| Crystal | Space group | System | Functional | Remark | Result |
|---|---|---|---|---|---|
| MgS | P6₃/mmc | N substitutional on S | the study of a defect (r²SCAN, against HSE06's band edges) | - | defect formation energy for a midgap Fermi level, minimized over the allowed atomic chemical potentials 1.47 eV |
| Zr5MnAs3 | P63/mcm | - | r2SCAN | - | Zr–Mn nearest-neighbor distance 2.67 Å; Zr–As nearest-neighbor distance 2.81 Å; nearest-neighbour Zr–Zr distance 2.81 Å |
| BaAg₂TiF₈ | P2/m | - | r2SCAN | - | energy above the hull (EAH) 79 meV atom⁻¹; cohesive energy of the solid 4.58 eV/atom; density ρ 4.87 g/cm^3 |
| NbRe5Te8 | P1 | temperature: 600, bands: hse06, carriers: holes, doping: 19 | phonons at Γ and the response to a field (r²SCAN+rVV10) | - | low-frequency dielectric constant used as input to AMSET 16.5; effective polar phonon energy 20 meV |
| Ta₆O₁₃ | C2/m | - | r2SCAN | - | interband imaginary permittivity ε″ at 3 eV 2.1; interband imaginary permittivity ε″ at 5 eV 2.1 |
| Ca2MgO3 | P-3m1 | interstitial Zn | r²SCAN, against HSE06's band edges | - | E_C − E_D 0.48 eV; deepest defect level measured from the nearest band edge 1.49 eV |
| (C₆H₄S₄)(C₆O₂I₄) | P1̄ | - | r²SCAN+rVV10 | - | electron occupation of the 2p subshell per carbon atom 2.5; occupied C 2p band centre relative to the VBM -6.16 eV; electron occupation of the 1s subshell per hydrogen atom 0.6; occupied H 1s band centre relative to the VBM -8.02 eV; electron occupation of the 2p subshell per oxygen atom 4.6; occupied O 2p band centre relative to the VBM -4.30 eV |
| ordered Sc₀.₅In₀.₅N | R3̄m | - | PET-MAD-S 1.6 (machine-learned potential) | - | arithmetic mean of the Voigt and Reuss shear moduli 114.4 GPa; VRH-averaged elastic modulus E 286.8 GPa; elastic stiffness coefficient c11 385.7 GPa; elastic stiffness coefficient c12 109.6 GPa; elastic stiffness coefficient c13 95.03 GPa; elastic stiffness coefficient c33 373.6 GPa |
| Ga7Sn6 | R-3m | - | r2SCAN | elastically unstable | elastic constant C11 49.7 GPa; elastic constant C12 54.0 GPa; elastic constant C13 34.8 GPa; elastic constant C33 54.6 GPa; elastic constant C44 -6.2 GPa; elastic constant C14 6.8 GPa |
| YScO2S | P4mm | - | r2SCAN | - | Fröhlich polaron constant α of conduction electrons 2.12; polaron binding energy for electrons 128 meV; m*_pol (electron) 1.3 m₀; Fröhlich coupling constant α for holes 2.70; binding energy E_pol of a hole polaron 164 meV; polaron mass for holes 2.3 m₀ |
| Sr₂BiScO₆ | P2₁/c | Sr antisite on the Sc site, growth conditions most conducive to defect formation | r²SCAN with HSE06 band edges | further charges may be stable | formation energy in the +1 charge state with the Fermi level at the valence band maximum 2.13 eV; formation energy in the 0 charge state with the Fermi level at the valence band maximum 2.42 eV; formation energy in the -1 charge state with the Fermi level at the valence band maximum 3.45 eV |
| Cu2GaAlTe4 | I-4 | electrons | HSE06 + spin-orbit coupling | - | max. power factor/τ (T = 300 K) 6.5 ×10¹⁰ W/(m K² s); max. power factor/τ (T = 600 K) 22 ×10¹⁰ W/(m K² s); max. power factor/τ (T = 900 K) 38 ×10¹⁰ W/(m K² s) |
| La7In3N2 | Cmmm | - | r2SCAN | - | V_zz(N) -0.55 ×10²¹ V/m²; EFG asymmetry parameter η at the N site 0.16; magnitude of the N quadrupole coupling constant 0.271 MHz; highest NQR transition frequency for N 0.214 MHz |
| α-quartz SiO2 | P3221 | C on O's site next to interstitial Cu | HSE06 | the host may rearrange around C_O–Cu_i(-3); C_O–Cu_i(-3) may not be converged; shallow levels aren't counted | lowest stable charge state -3 e |
| Y₂IrO₆ | P2₁/c | - | r²SCAN+rVV10 | - | magnetization M 0.00 μB/atom |
| 2H-NbS₂ | - | Bi substitutional on S, 1 out of 16 | PBEsol+DMFT | - | largest screened d-shell local moment in the paramagnetic phase 0.177 μB; instantaneous d-shell moment (maximum over sites) 1.706 μB |
| Y4GaScN6 | C2/m | - | PBEsol | - | average volume per atom 13.1 Å3/atom |
| a-Al₀.₂₅Hf₀.₁₂₅O₀.₆₂₅ | - | Cu in an interstitial position, site-mean value, electron chemical potential at the VBM, atomic chemical potential from face-centered cubic Cu | r2SCAN | the same calculation in HSE06 failed its lab check; a learned potential made the glass | formation energy of the +3 charge state -1.74 eV; formation energy of the +2 charge state -2.19 eV; formation energy of the +1 charge state -0.83 eV; formation energy of the 0 charge state 3.28 eV; formation energy of the -1 charge state 6.79 eV |
| SrV₂F₁₂ | P4̄m2 | - | r²SCAN+rVV10 | has imaginary modes; without LO-TO splitting | maximum zone-center phonon frequency (no LO-TO splitting) 790 1/cm |
| a-Ta₂O₅-HfO₂ (37 mol% Ta₂O₅, balance HfO₂) | - | - | r²SCAN+rVV10 | a learned potential made the glass | density ρ 8.399 g/cm^3; elastic modulus 116.724 GPa; average cation coordination number 6.006; average bond length d_avg 2.030 Å; E_form -3.323 eV/atom |
| Ca₂PbSb₂ | Immm | - | MACE-MPA-0 (machine-learned potential) | - | min. optical phonon freq. at Γ (imag. as negative) 47.12 1/cm |
| α-GeTe | R3m | -1% uniaxial strain along [1-100] | PBEsol | - | calculated minimum direct energy gap 0.506 eV |
| CaTiF₆ | Fm3̄m | Ti 2p XPS peak, reference: titanium, in space group 194 | r2SCAN | - | binding energy below the valence band edge 456.16 eV; XPS chemical shift 2.36 eV; initial-state contribution to the core-level shift -1.16 eV; BE shift due to core-hole screening 3.51 eV |
| Hf₆MnAs₂ | P6̄2m | P substitutional on As, 1 out of 6 | PBEsol+DMFT | - | largest screened d-shell local moment in the paramagnetic phase 0.769 μB; instantaneous d-shell moment (maximum over sites) 2.097 μB |